Computed values

monoclinic ZrCu₂Sr₂S₅ (C2/m, monoclinic) | r²SCAN+rVV10 | unit cell volume (Z = 2) 407.0 Å³ | volume per atom 20.35 Å³
trigonal Sr₃SiS (P3m1, trigonal) | r2SCAN | unit cell volume (Z = 1) 175.1 Å³
tetragonal MnZrSi (P4/nmm, tetragonal) | r2SCAN | cell volume V (Z = 2) 97.50 Å³ | volume per atom 16.25 Å³
rhombohedral GaSc₃O₆ (R3, rhombohedral) | LDA | conventional cell volume (hexagonal axes, Z = 3) 323.2 Å³ | volume per atom 10.77 Å³
monoclinic CrNb₄TaC₃ (Cm, monoclinic) | SevenNet-0 (machine-learned potential) | unit-cell volume (18 atoms) 246.9 Å³ | volume per atom 13.72 Å³
monoclinic ordered Si₀.₅Ge₀.₅ (C2/c, monoclinic) | LDA | cell volume V (16 atoms) 337.6 Å³
cubic Ni₆Ti₂B (Fm3̄m, cubic) | MACE-MPA-0 (machine-learned potential) | unit cell volume (36 atoms) 405.7 Å³
Nb2CSb (R-3m) | LDA | unit-cell volume (hexagonal axes, Z = 3) 187.4 Å³ | volume per atom 15.61 Å³